Calculated properties

At the PET-OMat-S+D3(BJ) (machine-learned potential) level, CdHg₆SeTe₂S₄ in Cm shows a volume of the conventional unit cell (28 atoms) of 803.3 Å³.
At the r²SCAN+D3(BJ) level, C₄H₇BrINS₂ in Cc shows a volume of the conventional unit cell of 890.2 Å³, a number of formula units Z of 4 and a volume per atom of 13.91 Å³.
At the PET-MAD-S 1.6 (machine-learned potential) level, Ca₂TiRh₃ in R3̄m shows a volume of the conventional unit cell (hexagonal axes, Z = 3) of 328.0 Å³.
According to r2SCAN, Ba₂SrNBi in P4/mmm has a volume of the conventional unit cell (5 atoms) of 161.7 Å³.
At the PBEsol level, AgSe in Fm-3m shows a volume of the conventional unit cell (Z = 4) of 157.7 Å³.
At the PET-OMat-S+D3(BJ) (machine-learned potential) level, Ba2SrMg6N6 in P-31m shows a volume of the conventional unit cell (Z = 1) of 229.0 Å³ and a volume per atom of 15.27 Å³.
At the HSE06 level, VAu in P4/nmm (remark: doubtful) shows a volume of the conventional unit cell of 62.07 Å³ and a number of formula units Z of 2.
According to PBEsol, gamma-titanium aluminide in P4/mmm has a volume of the conventional unit cell of 31.56 Å³, a number of formula units Z of 1 and a volume per atom of 15.78 Å³.
At the PBEsol level, TaSbO₅ in P2/m shows a volume of the conventional unit cell of 191.0 Å³ and a number of atoms in the cell of 14.
At the PBEsol level, Mn₅Se₈ in C2/m shows a volume of the conventional unit cell of 461.2 Å³ and a number of formula units Z of 2.
At the r2SCAN level, Ca₄AuSn₃ in P4/mmm shows a volume of the conventional unit cell of 214.5 Å³, a number of atoms in the cell of 8 and a volume per atom of 26.81 Å³.
According to r²SCAN+rVV10, NbRuWTe6 in P21 has a volume of the conventional unit cell of 1878 Å³, a number of atoms in the cell of 72 and a volume per atom of 26.09 Å³.
According to SevenNet-l3i5 (machine-learned potential), AgBiSF2 in Cmcm has a volume of the conventional unit cell of 421.1 Å³ and a number of atoms in the cell of 20.
According to LDA, BaPtZnGe₂ in I4̄m2 has a volume of the conventional unit cell (Z = 2) of 202.2 Å³.
According to r2SCAN, MgAg₄In in C2/m has a volume of the conventional unit cell (Z = 2) of 218.4 Å³ and a volume per atom of 18.20 Å³.
According to r2SCAN, TiFeTe in F-43m has a volume of the conventional unit cell (12 atoms) of 199.8 Å³.